Simulation summary

Calculations on FeCo3Ni2 (space group P2/m, No. 10) with PBEsol+DMFT yield a theoretical electronic band gap of 0.0 eV.
Calculations on Pt4AuZn (space group P4/mmm) with DFT (r2SCAN) yield a σ_abs/V for a small spherical nanoparticle in water at λ = 400–700 nm of 17 μm²/μm³ and a σ_abs/V for a small spherical nanoparticle in water at λ = 700–1350 nm of 3.5 μm²/μm³.
With DFT (r2SCAN), we obtain for Ti5Pd3 (space group P4/mmm) a DOS(EF) of 0.64 per eV per atom.
With DFT (r2SCAN), we obtain for LaAg2In3 (space group C2/m, No. 12) a mean atoms-in-molecules (AIM) charge on La of 1.46 e, a mean atoms-in-molecules (AIM) charge on Ag of -0.63 e and a mean atoms-in-molecules (AIM) charge on In of -0.06 e.
Calculations on a sheet of CuTeSeCl (space group P21/c) (2 layers) with r2SCAN+D3(BJ) yield a cleavage energy of 0.4 J m⁻².
Calculations on Nb14RhPd (space group Cmmm, No. 65) with DFT (r2SCAN) yield a colour parameter L* of 84, a CIELAB a* (+ red, − green) of 0.00, a CIE b* of 7 and a C* of 7.
Calculations on a vacant oxygen site (Va(O)) in Cd(CH4N2S)2(SCN)2·2H2O (space group P-1, No. 2) (in equilibrium with the phases into which the crystal would decompose) with r2SCAN+rVV10 with HSE06 band edges (remark: further charges may be stable) yield a defect formation energy of the +2 charge state for EF at the valence band edge of -0.14 eV, a defect formation energy of the +1 charge state for EF at the valence band edge of 1.37 eV and a defect formation energy of the 0 charge state for EF at the valence band edge of 1.11 eV.
Calculations on CsBiGeO4 (space group P21/m) with DFT (r2SCAN) yield a me* (2° from [100]) of 0.75 m₀, an electron effective mass along the b axis of 1.2 m₀ and an electron effective mass me* at 2° from the (001) normal of 2.1 m₀.
With r2SCAN+U, we obtain for CaVP4O12 (space group C2/c, No. 15) a ΔEf of -2.6 eV atom⁻¹.
Calculations on CsTlCO3 (space group C2/m) with hybrid DFT (HSE06) yield a theoretical electronic band gap of 4.2 eV.
With DFT (r2SCAN), we obtain for Ag3AsS4 (space group Pmn21) a magnetic moment of 0.0 μB/atom.
Calculations on aluminum incorporated on the germanium sublattice (Al(Ge)) in Rb2GeS3 (space group C2/m, No. 12) with r2SCAN+rVV10 with HSE06 band edges yield a trap level Et − Ev (0/+1) of 0.72 eV, a trap depth Ec − Et (0/+1) of 2.67 eV, a trap level Et − Ev (-1/0) of 0.98 eV and a trap depth Ec − Et (-1/0) of 2.41 eV.
With DFT (r2SCAN), we obtain for Ag4AlF7 (space group C2/m, No. 12) (remark: has imaginary modes) an optical dielectric constant of 3.02, an index of refraction (n) of 1.74, an optical birefringence of 0.064, a sub-gap reflectivity R of 0.073, an electronic dipole polarizability of 16.1 Å³ per formula unit and a maximum polar LO phonon wavenumber of 684 1/cm.
Calculations on Al4Si3O12 (space group Pnma) with DFT (r2SCAN) yield a compression modulus of 98 GPa.
With r2SCAN+rVV10, we obtain for struvite-(K) (KMgPO4·6H2O) a hole effective mass along the b axis of 8.8 m₀ and a mh* along c of 41 m₀.
Calculations on the Mössbauer hyperfine parameters of 121Sb in SrMoSbO6 (space group P-31c, No. 163) with DFT (r2SCAN) yield an isomer shift at Sb nuclei (InSb standard) of 6.99 mm/s, a Mössbauer quadrupole coupling of antimony of -1.03 mm/s, an electric field gradient (EFG) Vzz at antimony nuclei of 2.34 ×10²¹ V/m² and an EFG asymmetry parameter η at the Sb site of 0.08.